DFT results

Q: What does r2SCAN give for Hg_Li^× in Li2HgBr4 (space group I-42m) (periodic cell with 35 atoms)?
A: The net spin moment of the cell is 1 μB and the largest spin moment on one atom is 0.361 μB.

Task: estimate the vdW-DF-C09 result for WMoO4 (space group R3m).
Answer: lowest optical phonon at the zone centre (negative if imaginary) 36.10 cm⁻¹